Simulation summary

formula  symmetry  case  method  remark  result  experiment
Li2B4O7  No. 110  -  DFT-r2SCAN  -  ν of the strongest IR band 1359 cm⁻¹; I_IR of the strongest band 1762 km/mol; total IR intensity 10555 km/mol; highest infrared-active longitudinal optical mode frequency 1492 cm⁻¹  -
Cs2SnCl5Br  No. 107  -  DFT-r2SCAN  -  volume 32.8 Å³/atom  -
Hf3GeO8  No. 215  substitutional N on the O site, atomic position 4e: 0.2, 0.2, 0.2  r2SCAN with HSE06 band edges  further charges may be stable  unpaired electron number in the q = +3 state 0.00; unpaired electron number in the q = +2 state 1; unpaired electron number in the q = +1 state 0.00; unpaired electron number in the q = -1 state 0.00  -
C15 TiFe2  No. 227  -  DFT-HSE06  -  calculated VBM–CBM gap 0.00 eV  -
HfTiSn  No. 189  -  DFT-r2SCAN  -  ρλ product along the least favorable axis 74.5 ×10⁻¹⁶ Ω m²  -
orthorhombic ZnCl2  -  -  r2SCAN+rVV10  -  specific heat c_v at 298 K 0.510 J g⁻¹ K⁻¹  -
CoAl2Cr3S8  R3m  -  DFT-r2SCAN  -  pressure coefficient of the band gap dE_g/dP 15.2 meV/GPa; calculated dE_g/d ln V -1.45 eV; calculated slope of the minimum direct gap vs. ln(V/V_0) -1.71 eV; relative change in magnetic moment per unit volumetric strain, (dM/M)/(dV/V) 0.50; modulus of hydrostatic compression 95.9 GPa  -
amorphous Sn69In22Ga9 oxide  -  -  r2SCAN+rVV10  a learned potential made the glass; this method failed its lab check; its conductivities tend to be low  Allen-Feldman thermal conductivity at 100 K 0.450 W/(m·K); Allen-Feldman thermal conductivity at 150 K 0.601 W/(m·K); Allen-Feldman thermal conductivity at 200 K 0.707 W/(m·K); Allen-Feldman thermal conductivity at 250 K 0.781 W/(m·K); Allen-Feldman thermal conductivity at 400 K 0.898 W/(m·K); Allen-Feldman thermal conductivity at 500 K 0.933 W/(m·K)  -
PN2H  No. 13  -  DFT-r2SCAN  -  electron effective mass 1.30 m_e  -
SnO2  No. 182  -  DFT (LDA)  doubtful: it includes the strain energy of another functional's geometry  E_form -1.50 eV/atom  SnO2 (cassiterite, P42/mnm): formation enthalpy -577.63 kJ/mol, or -1.9956 eV/atom (298 K)
Mn2Ti3AlS8  No. 166  -  DFT-HSE06  doubtful  calculated VBM–CBM gap 1.41 eV  -
Ca2RhC2  No. 164  -  DFT-r2SCAN  -  V_zz(C) -4.38 ×10²¹ V/m²; electric field gradient asymmetry η at the carbon nucleus 0.00  -
amorphous Hf61Ta31Ba8 oxide  -  -  r2SCAN+rVV10  a learned potential made the glass; this method failed its lab check; its conductivities tend to be low  Allen-Feldman thermal conductivity at 600 K 0.873 W/(m·K)  -
Rb3NpF8  I4/mmm  -  DFT-r2SCAN  -  volume magnetization μ_0M 0.10 T  -
Hf2FeNiBi2  No. 122  at 300 kelvin  DFT-r2SCAN  -  phonon frequency at 50% of cumulative κ_lat (grain size 100 nm) 84 cm⁻¹; phonon frequency at 90% of cumulative κ_lat (grain size 100 nm) 132 cm⁻¹  -
LiAlO2  I41/amd  -  r2SCAN shifted to the HSE06 gap  -  direct absorption edge (α = 1 μm⁻¹) 8.32 eV; calculated absorption edge offset above E_g 0.22 eV; direct absorption edge (α = 10 μm⁻¹) 8.76 eV; α_dir(589 nm) 0.00 per μm; ideal solar cell efficiency for a 0.5 μm thick absorber with direct absorption only 0.0 %  -